Computed values

Calculations on AlSc₂YN₄ (Pmm2) with r2SCAN+rVV10 yield a cell volume V (8 atoms) of 92.68 Å³.

With rigid-ion Morse (force field), we obtain for SnTi₃O₈ (C222) a unit cell volume (Z = 2) of 284.8 Å³ and a volume per atom of 11.86 Å³.

With PBE, we obtain for YAlGa2N4 (Pm) a unit cell volume (8 atoms) of 104.0 Å³ and a volume per atom of 13.00 Å³.

Calculations on Al₄FeMn (P4/mmm) with MACE-MPA-0 (machine-learned potential) yield a unit cell volume (6 atoms) of 76.21 Å³.

Calculations on Ta₃ZrGe₄ (Pmm2) with PET-OMat-S (machine-learned potential) (remark: doubtful: it relaxed to a cell whose proportions differ from the given one's by over 8%) yield a cell volume (Z = 1) of 141.8 Å³ and a volume per atom of 17.72 Å³.

Calculations on NiTi₂Si (P4/mmm) with SevenNet-l3i5 (machine-learned potential) yield a unit cell volume of 55.18 Å³ and a number of formula units Z of 1.

Calculations on RhTa₄Si (I422) with HSE12s yield a unit cell volume of 197.7 Å³, a number of formula units Z of 2 and a volume per atom of 16.48 Å³.

Calculations on Mg3Mn2TiO6 (C2) with r2SCAN+U yield a unit cell volume of 243.4 Å³ and a number of atoms in the cell of 24.

Calculations on WZrGe (Pnma) with r2SCAN yield a cell volume of 209.5 Å³ and a number of formula units Z of 4.

With SCAN, we obtain for omega-phase Ti a unit-cell volume of 50.72 Å³ and a number of atoms in the cell of 3.

Calculations on CuMgP (F4̄3m) with HSE06 yield a cell volume of 198.3 Å³ and a number of formula units Z of 4.

Calculations on Ge₂BiSbTe₅ (Cm) with PBEsol yield a unit cell volume (18 atoms) of 551.6 Å³.

With PET-OMAD-S+D3(BJ) (machine-learned potential), we obtain for Bi₂Te₃ (Pnma) a unit cell volume (20 atoms) of 615.9 Å³.

With r2SCAN, we obtain for Sc₆Si (P1̄) a unit-cell volume of 1604 Å³ and a number of formula units Z of 10.

Calculations on LaTlSiO₄ (P2₁2₁2₁) with r2SCAN yield a unit cell volume of 405.4 Å³ and a number of atoms in the cell of 28.

With r2SCAN, we obtain for ZnCoFe (I4mm) a conventional cell volume (Z = 2) of 72.56 Å³ and a volume per atom of 12.09 Å³.

Calculations on Ga₂Gd (P6/mmm) with r2SCAN yield a cell volume (Z = 1) of 63.84 Å³.

Calculations on ordered MgSe₀.₅Te₀.₅ (P3m1) with r2SCAN yield a unit cell volume of 119.6 Å³ and a number of atoms in the cell of 4.

Calculations on RuHfSi (P6̄2m) with r2SCAN yield a cell volume of 139.6 Å³, a number of formula units Z of 3 and a volume per atom of 15.51 Å³.

With r2SCAN+U, we obtain for TiCaF₅ (P2₁/c) a volume of the unit cell (Z = 4) of 411.0 Å³.

Calculations on CuHf₂ (P4/mmm) with r2SCAN yield a unit cell volume (Z = 2) of 111.1 Å³.

Calculations on MnSe (P6₃/mmc) with PBEsol yield a cell volume V (4 atoms) of 70.81 Å³.

Calculations on SnCu₂MgTe₃Se (Cm) with PBEsol yield a unit cell volume of 444.7 Å³, a number of atoms in the cell of 16 and a volume per atom of 27.79 Å³.

Calculations on NbZrSr₂O₆ (P4/mmm) with PBE yield a volume of the conventional unit cell of 139.7 Å³ and a number of formula units Z of 1.